| compound | symmetry | case | theory | remark | result |
|---|---|---|---|---|---|
| W2NiB2 | Immm, no. 71 | - | r2SCAN meta-GGA | - | resistivity at 300 K (a) 23 μΩ cm; resistivity at 300 K (b) 22 μΩ cm; resistivity at 300 K (c) 26 μΩ cm |
| K2SnGeCl6 | R3 | - | r2SCAN+rVV10 shifted to the HSE06 gap | - | refractive index at long wavelengths 1.87; electronic permittivity 3.50; refractive index at 589 nm 1.96; birefringence at long wavelengths 0.020; birefringence at 589 nm 0.022; Abbe number 12 |
| Rb2NbSeI2Br3 | Fmm2, no. 42 | - | r2SCAN+D3(BJ)-ATM | doubtful | hole mass (harmonic mean over directions) 1.152 m_e |
| quadruple perovskite CeCu3Mn4O12 | - | - | r2SCAN+U | - | colour CIELAB (L*) 56; colour CIELAB (a*) 1; colour CIELAB (b*) -3; colour CIELAB (C*) 4 |
| Hf3MoC4 | R-3m | - | r2SCAN meta-GGA | - | mean Bader charge (Hf) 2.06 e; mean Bader charge (Mo) 1.48 e; mean Bader charge (C) -1.92 e |
| Rh3In2S2 | R-3m, no. 166 | - | r2SCAN meta-GGA | - | elastic constant (C11) 210 GPa; elastic constant (C12) 78.3 GPa; elastic constant (C13) 66.2 GPa; elastic constant (C33) 172 GPa; elastic constant (C44) 47.6 GPa; elastic constant (C14) -9.8 GPa |
| MgSn2O5 | Cmcm, no. 63 | substitutional Ce on the Mg site | r2SCAN with HSE06 band edges | further charges may be stable | transition level above valence band (+2/+1) 2.78 eV; transition level below conduction band (+2/+1) 0.82 eV |
| KTb2CuS4 | Cmcm, no. 63 | - | GW (G0W0 from r2SCAN) | - | quasiparticle weight at valence top 0.72; quasiparticle weight at conduction bottom 0.79 |